DFT results

Na2Sc2As2O (I4/mmm), +1.2% uniaxial strain along [001] by PBEsol → volume 19.8 Å^3/atom
PdAl7 (Cmcm) by r2SCAN → interband imaginary permittivity ε″ at 3 eV 9.0, interband imaginary permittivity ε″ at 5 eV 3.4
Ge2 La1 Pt2 (#139), cell parameters taken from UPt$_2$Ge$_2$ by PBEsol → near-Fermi-level density of states (DOS, window half-width ≈ 0.4 eV) 0.670 states/eV per atom
Ba2Pd4As3P (P-4m2) by r2SCAN → spectral width of the indefinite-permittivity range 0.00 eV, average interband contribution to Im(ε) in the 800–2500 nm range 27
NaYbIrH6 (F-43m) by r2SCAN with spin–orbit coupling → band gap E$_g$ including spin-orbit coupling (r2SCAN) 0.00 eV
fcc Pt (111) on a rhombohedral RbLaS2 (0001) substrate by r2SCAN+rVV10 with HSE06 band edges (remark: this method failed a lab check: a barrier's change between two metals on one substrate) → electron barrier height 3.08 eV, hole barrier height 0.348 eV
Cu2SiSe3 (Cc), at 300 K by r2SCAN → a-axis phonon thermal conductivity κ$_{ph}$ 3.6 W m⁻¹ K⁻¹, lattice thermal conductivity κ$_l$ in the b direction 3.6 W m⁻¹ K⁻¹, lattice thermal conductivity along [001] 3.8 W m⁻¹ K⁻¹
K (110)/ZnF$_2$ (110) interface by r2SCAN+rVV10 with HSE06 band edges → electron barrier height 0.08 eV
C$_{10}$H$_{16}$BrN$_2$O$_2$S$_4$Sb (#2) by r2SCAN+rVV10 → volume 11.6 Å^3/atom
Fm-3m TbAs(100) on P63/mmc Al5C3N(0001) by r2SCAN+rVV10 with HSE06 band edges (remark: this method failed a lab check: a barrier's change between two metals on one substrate; 4f levels left out) → electron barrier height 1.27 eV, hole barrier height 1.04 eV
Be1 Cd1 Se4 Zn2 (#25) by LDA → calculated minimum direct energy gap 1.140 eV
C1 Sb1 Sc3 (#65) by r2SCAN → d$_{NN}$(Sc–C) 2.23 angstrom, d$_{NN}$(Sc–Sb) 3.13 angstrom
Cr$_3$C (010) [Pnma] contact on GaN (110) [F-43m] by r2SCAN+rVV10 with HSE06 band edges (remark: this method failed a lab check: a barrier's change between two metals on one substrate) → electron barrier height 0.71 eV, hole barrier height 2.29 eV
Mg1 Ni1 O6 Pt2 (#65), at 300 kelvin by r2SCAN+U → lattice thermal conductivity along the a axis within a single 100 nm grain 12 W m⁻¹ K⁻¹, intragrain lattice thermal conductivity along b for a grain size of 100 nm 9.0 W m⁻¹ K⁻¹, grain-interior phonon thermal conductivity parallel to c at 100 nm grain size 20 W m⁻¹ K⁻¹
AgGaI4 (I-4) by r2SCAN → shear modulus 5 GPa, modulus of elasticity 12 GPa
B1 O4 Sr1 Y1 (#11) by r2SCAN with spin–orbit coupling → band gap E$_g$ including spin-orbit coupling (r2SCAN) 5.06 eV
B2 S4 Sr1 (#14) by r2SCAN → formation enthalpy -1.10 eV/atom
C$_{30}$H$_{26}$N$_{12}$S$_2$ (#2) by r2SCAN+rVV10 → sulfur electric field gradient (V$_{zz}$) 21.2 ×10²¹ V/m², electric field gradient asymmetry η at the sulfur nucleus 0.48, magnitude of C$_Q$(S) 35.6 MHz, maximum sulfur nuclear quadrupole resonance (NQR) frequency 18.5 MHz
Ag2 Ni1 Pd3 V6 (#12) by r2SCAN → average distance from Ag to its 12 nearest neighbors 2.737 angstrom, average distance from Ni to its 12 nearest neighbors 2.644 angstrom
O9 Ta2 Te2 (#14), $\mathrm{Tb_{Te}}$ center, atomic position 4e: 0.46, 0.06, 0.83 by r2SCAN with HSE06 band edges → emission linewidth at 300 K for electron capture by the 0 charge state 0.82 eV
HgCd3Se4 (P-43m) by r2SCAN+rVV10 shifted to the HSE06 gap → static index of refraction (electronic only) 2.67, optical permittivity ε$_{opt}$ 7.15, index of refraction at 589 nm 2.78, absorption threshold for vertical transitions at α = 1 μm⁻¹ 1.09 eV, calculated optical absorption onset relative to E$_g$ 0.02 eV, absorption threshold for vertical transitions at α = 10 μm⁻¹ 2.46 eV
Ir1 Sc6 Zn3 (#11) by r2SCAN → magnetization M 0.06 μ_B/atom
Ag1 Sb3 Zr5 (#193) by r2SCAN → mean α$_L$ (100 K) 7.1 10⁻⁶/K, mean α$_L$ (200 K) 9.2 10⁻⁶/K, mean α$_L$ (300 K) 9.8 10⁻⁶/K, mean α$_L$ (400 K) 10.0 10⁻⁶/K, mean α$_L$ (500 K) 10.1 10⁻⁶/K, mean α$_L$ (700 K) 10.2 10⁻⁶/K
Al1 Be4 Pd1 (#216) by r2SCAN → average QTAIM charge of Pd -2.56 e, average QTAIM charge of Be 1.29 e, average QTAIM charge of Al 1.52 e